We ran GGA-PBEsol on zirconium titanium palladium silicide (ZrTi2PdSi4) (Pm, No. 6) and found that its conventional cell volume is 121.4 Å³ and its number of atoms in the cell is 8.
We ran r2SCAN+U+rVV10 on copper(I) perrhenate (CuReO4) (P2/c, No. 13) and found that its unit cell volume is 131.8 Å³, its number of formula units Z is 2 and its volume per atom is 10.98 Å³.
When AgAsSe2 (R-3m, No. 166) is calculated with PBE0, the unit-cell volume (hexagonal axes, 12 atoms) is 257.9 Å³ and the volume per atom is 21.49 Å³.
When C15 LaNi2 is calculated with PET-OMAD-S (machine-learned potential), the cell volume is 378.6 Å³, the number of atoms in the cell is 24 and the volume per atom is 15.77 Å³.
We ran r²SCAN on rhodium antimonide (Rh2Sb) (Fm-3m, No. 225) and found that its unit cell volume (12 atoms) is 215.4 Å³.
We ran HSE06+D3 on Hf2S4Se2Ti (C2/m, No. 12) and found that its cell volume V is 407.6 Å³, its number of atoms in the cell is 18 and its volume per atom is 22.65 Å³.
We ran GGA-PBEsol on CPV2 MAX phase and found that its cell volume (Z = 2) is 86.35 Å³.
We ran GGA-PBE on AlAs3Sb2 (P3m1, No. 156) and found that its unit-cell volume is 194.7 Å³, its number of atoms in the cell is 6 and its volume per atom is 32.46 Å³.
When Sr3MnO4F (Cc) is calculated with PBE+U, the volume of the unit cell is 553.7 Å³ and the number of formula units Z is 4.
We ran r²SCAN on SrMnN2 (R-3m) and found that its volume of the unit cell (hexagonal axes, Z = 3) is 144.7 Å³.
When Ga4Ir5O20Si (Cmmm, No. 65) is calculated with r²SCAN, the cell volume (Z = 2) is 612.6 Å³.
When SrIr2SnSi (P4/nmm) is calculated with r²SCAN, the volume of the conventional unit cell is 194.8 Å³, the number of formula units Z is 2 and the volume per atom is 19.48 Å³.
We ran GGA-PBE on TiNbRu2 intermetallic (Fm-3m, No. 225) and found that its unit-cell volume is 244.9 Å³ and its number of atoms in the cell is 16.
When FeCo2Pd (P3m1) is calculated with EAM (force field), the unit cell volume (4 atoms) is 49.35 Å³ and the volume per atom is 12.34 Å³.
We ran vdW-DF-cx on D022 TaAl3 (I4/mmm) and found that its unit cell volume (Z = 2) is 126.4 Å³.
We ran HSE on YMn2CmO3Se2 (C222, No. 21) and found that its unit cell volume is 631.4 Å³ and its number of atoms in the cell is 36.
We ran rev-vdW-DF2 on selenium tetrachloride (SeCl4) (C2/c, No. 15) and found that its volume of the conventional unit cell is 2130 Å³ and its number of formula units Z is 16.
When MoSe2SnTe2 (P-6m2, No. 187) is calculated with PBE+rVV10L, the volume of the unit cell is 150.7 Å³ and the number of formula units Z is 1.
We ran MACE-MPA-0+D3(BJ) (machine-learned potential) on bismuth niobate (BiNbO4) (Cmc2_1, No. 36) and found that its volume of the conventional unit cell (Z = 4) is 334.8 Å³.
We ran optB88-vdW on wurtzite GaN (P63mc) and found that its cell volume V (4 atoms) is 47.64 Å³.
We ran PET-OMAD-S (machine-learned potential) on scandium gallium aluminum nitride (ScGaAl2N4) (Pmm2, No. 25) and found that its unit cell volume is 92.64 Å³ and its number of formula units Z is 1.
We ran rVV10 on C30H18 (C2/c, No. 15) and found that its cell volume (192 atoms) is 1925 Å³.
When In3Ga2NAs4 (Cm) is calculated with PET-OMAD-S (machine-learned potential), the volume of the conventional unit cell (Z = 2) is 460.1 Å³.
When Ba6AlGaO10 (I-42m) is calculated with vdW-DF3-opt2, the conventional cell volume is 614.0 Å³, the number of formula units Z is 2 and the volume per atom is 17.06 Å³.